CsTl(NO3)2 in R3m, gap: HSE06, wavelength: 589, thickness: 500; r2SCAN with independent particles and HSE06's gap, where absorption reaches 1 per μm (remark: by direct transitions alone, 0.55 eV above the indirect gap); absorption onset (α = 1 μm⁻¹) 5.45 eV
β-yttrium fluorosulfide; r2SCAN with independent particles and HSE06's gap, where absorption reaches 1 per μm (remark: by direct transitions alone, 0.79 eV above the indirect gap); absorption onset (α = 1 μm⁻¹) 4.37 eV
MgMoO4 in P-421m, gap: HSE06, wavelength: 589, thickness: 500; r2SCAN with independent particles and HSE06's gap, where absorption reaches 1 per μm; absorption onset (α = 1 μm⁻¹) 3.51 eV
BaSbO$_{3}$Se in No. 148; an independent-particle absorption spectrum (r2SCAN, shifted to HSE06's gap) (remark: by direct transitions alone, 0.30 eV above the indirect gap); absorption onset (α = 1 μm⁻¹) 2.37 eV
KZn2PS in I4mm, gap: G0W0, wavelength: 589, thickness: 500; r2SCAN with independent particles and G0W0's gap, where absorption reaches 1 per μm (remark: by direct transitions alone, 0.09 eV above the indirect gap); absorption onset (α = 1 μm⁻¹) 3.25 eV
Fe$_{3}$VO$_{6}$ in No. 146, gap: HSE06, wavelength: 589, thickness: 500; r2SCAN+U with independent particles and HSE06's gap, where absorption reaches 1 per μm (remark: by direct transitions alone, 0.07 eV above the indirect gap); absorption onset (α = 1 μm⁻¹) 2.13 eV
KAuTe$_{2}$ in No. 127, gap: HSE06, wavelength: 589, thickness: 500; r2SCAN+rVV10 with independent particles and HSE06's gap, where absorption reaches 1 per μm (remark: by direct transitions alone, 0.45 eV above the indirect gap); absorption onset (α = 1 μm⁻¹) 1.66 eV
SrPb2(PF6)F5 in P1, gap: HSE06, wavelength: 589, thickness: 500; r2SCAN+rVV10 with independent particles and HSE06's gap, where absorption reaches 1 per μm (remark: by direct transitions alone, 0.34 eV above the indirect gap); absorption onset (α = 1 μm⁻¹) 6.55 eV
CdSiSe$_{2}$S in No. 136; r2SCAN with independent particles and HSE06's gap, where absorption reaches 1 per μm (remark: by direct transitions alone, 0.34 eV above the indirect gap); absorption onset (α = 1 μm⁻¹) 3.52 eV
Y$_{2}$SiIBr in No. 156, gap: HSE06, wavelength: 1310, thickness: 500; r2SCAN+rVV10 with independent particles and HSE06's gap, where absorption reaches 1 per μm (remark: by direct transitions alone, 0.47 eV above the indirect gap); absorption onset (α = 1 μm⁻¹) 0.87 eV
RbMg$_{2}$As$_{2}$H in No. 107; r2SCAN with independent particles and r2SCAN's gap, where absorption reaches 1 per μm; absorption onset (α = 1 μm⁻¹) 2.10 eV
BrF3 in Cmc21; r2SCAN with independent particles and HSE06's gap, where absorption reaches 1 per μm (remark: by direct transitions alone, 0.61 eV above the indirect gap); absorption onset (α = 1 μm⁻¹) 4.73 eV